cubic Ta3Mo (#225) by r2SCAN => volume of the conventional unit cell (16 atoms) 276.8 Å³
rhombohedral lithium bismuthate (#167) by WC => volume of the conventional unit cell (hexagonal axes, 30 atoms) 373.9 Å³
orthorhombic SrPtSb2 (#65) by PET-OMAD-S (machine-learned potential) => cell volume V 214.4 Å³, number of atoms in the cell 8, volume per atom 26.80 Å³
Mg3Ag3Zn2 (Immm) by r2SCAN => unit-cell volume (Z = 2) 273.6 Å³, volume per atom 17.10 Å³
hexagonal ZrRuGa (#189) by PET-OMat-S (machine-learned potential) => unit cell volume 150.6 Å³, number of formula units Z 3
hcp Ni (P63/mmc) by revPBE => unit cell volume (2 atoms) 22.27 Å³
orthorhombic LaYC (#59) by r²SCAN+rVV10 => volume of the conventional unit cell (6 atoms) 152.7 Å³
rhombohedral SrCaCuGa (#160) by r²SCAN+rVV10 => unit cell volume (hexagonal axes) 363.0 Å³, number of atoms in the cell 12
monoclinic Co2Cu3Pt3 (#6) by PBEsol => unit-cell volume 101.5 Å³, number of formula units Z 1, volume per atom 12.69 Å³
GaBN2 (P-4m2) by PET-OMAD-S (machine-learned potential) => volume of the conventional unit cell (Z = 1) 33.44 Å³, volume per atom 8.359 Å³
orthorhombic CeNi4Si (#65) by PBE => conventional cell volume (Z = 2) 166.8 Å³
B2 AlRu by SevenNet-0 (machine-learned potential) => cell volume (2 atoms) 27.19 Å³, volume per atom 13.60 Å³
Tm2Hg4Cd2Zn (C2/m) by r2SCAN => unit cell volume 388.6 Å³, number of formula units Z 2
orthorhombic BaNiGe2 (#63) by r²SCAN+rVV10 => cell volume 342.9 Å³, number of atoms in the cell 16
corundum-type diindium trioxide (#167) by r2SCAN => volume of the conventional unit cell (hexagonal axes) 382.5 Å³, number of atoms in the cell 30
Ca2PdZrO6 (P21/m) by r2SCAN => unit cell volume (60 atoms) 732.0 Å³